First-principles data

DFT (PBEsol) run on In₂Ga₄P₅As (space group #8) finished: unit-cell volume = 532.3 Å³, number of atoms in the cell = 24
OFR2 run on Sr₂CaO₃ (space group #164) finished: unit-cell volume (6 atoms) = 94.81 Å³
HSE06+D3 run on InSbO₃ (space group #62) finished: unit-cell volume (20 atoms) = 275.4 Å³
DFT (r2SCAN) run on CuHg₂BSe₄ (space group #82) finished: unit-cell volume = 359.0 Å³, number of atoms in the cell = 16
hybrid DFT (HSE06) run on Ba₂CdWO₆ (space group #87) finished: unit-cell volume = 291.2 Å³, number of atoms in the cell = 20
DFT (r2SCAN) run on Mg2PtCu3 (space group R-3m) finished: unit-cell volume (hexagonal axes) = 263.7 Å³, number of atoms in the cell = 18
GFN1-xTB (tight binding) run on Pb4SSe2Te (space group Cmme) finished: unit-cell volume = 846.0 Å³, number of formula units Z = 4
MS-PBEl run on Sr2ScCuO6 (space group Fm-3m) finished: unit-cell volume (40 atoms) = 496.4 Å³
r2SCAN+rVV10 run on CuGa₂RhS₅ (space group #1) finished: unit-cell volume (Z = 5) = 852.3 Å³
SOGGA11 run on RuPb4P4 (space group P1) finished: unit-cell volume (9 atoms) = 216.2 Å³
DFT (r2SCAN) run on V₃Mo (space group #225) finished: unit-cell volume = 222.6 Å³, number of formula units Z = 4
r2SCAN+rVV10 run on Ta₁₃W₃ (space group #38) finished: unit-cell volume = 557.8 Å³, number of atoms in the cell = 32
DFT (LDA) run on SnGeSe₃ (space group #162) finished: unit-cell volume (Z = 2) = 242.3 Å³, volume per atom = 24.23 Å³
r2SCAN+rVV10 run on NiAl₂S₄ (space group #166) finished: unit-cell volume (hexagonal axes, 21 atoms) = 404.9 Å³
DFT (r2SCAN) run on InAl3NAs3 (space group P3m1) finished: unit-cell volume = 166.9 Å³, number of atoms in the cell = 8
MACE-MPA-0 (machine-learned potential) run on ZnInSn (space group F-43m) finished: unit-cell volume = 303.4 Å³, number of atoms in the cell = 12, volume per atom = 25.28 Å³
DFT (r2SCAN) run on YZn₂ (space group #74) finished: unit-cell volume = 236.6 Å³, number of formula units Z = 4
hybrid DFT (HSE06) run on CaMg₂Cu₃As₃ (space group #129) finished: unit-cell volume (Z = 2) = 318.1 Å³
vdW-DF2 run on sudovikovite (PtSe₂) finished: unit-cell volume = 75.03 Å³, number of atoms in the cell = 3
DFT (PBE) run on Rb₃AuSe₂ (space group #167) finished: unit-cell volume (hexagonal axes, 36 atoms) = 1463 Å³
PET-OMat-S (machine-learned potential) run on Pd₂Au₂In₃Sn (space group #25) finished: unit-cell volume = 164.2 Å³, number of atoms in the cell = 8, volume per atom = 20.52 Å³
PET-OMat-S (machine-learned potential) run on Co5Pd2 (space group C2/m) finished: unit-cell volume = 171.7 Å³, number of atoms in the cell = 14, volume per atom = 12.27 Å³
DFT (r2SCAN) run on NASICON-type AgSn₂(PO₄)₃ finished: unit-cell volume (hexagonal axes, 108 atoms) = 1469 Å³
DFT (PBE) run on CsCl-type CsI (space group Pm-3m) finished: unit-cell volume (Z = 1) = 101.6 Å³
r2SCAN+rVV10 run on Hf₃ZrO₈ (space group #25) finished: unit-cell volume = 132.5 Å³, number of formula units Z = 1
DFT (PBEsol) run on Mo₃Rh₅ (space group #38) finished: unit-cell volume (16 atoms) = 224.3 Å³
PBE+D3(BJ) run on BiTeI (space group #186) finished: unit-cell volume (Z = 2) = 222.7 Å³
DFT (r2SCAN) run on LaCdGa2Al (space group I-4m2) finished: unit-cell volume (Z = 2) = 213.7 Å³
DFT (r2SCAN) run on MgRh3O6 (space group P2/m) finished: unit-cell volume = 108.9 Å³, number of formula units Z = 1, volume per atom = 10.89 Å³
PET-OMAD-S (machine-learned potential) run on In₈P₃NAs₄ (space group #160) finished: unit-cell volume (hexagonal axes, 48 atoms) = 1217 Å³
PET-OMat-S+D3(BJ) (machine-learned potential) run on Ga₂SbBi (space group #122) finished: unit-cell volume (16 atoms) = 487.4 Å³, volume per atom = 30.46 Å³
hybrid DFT (HSE06) run on In2Al2P3As (space group P-4m2) finished: unit-cell volume = 188.4 Å³, number of formula units Z = 1, volume per atom = 23.55 Å³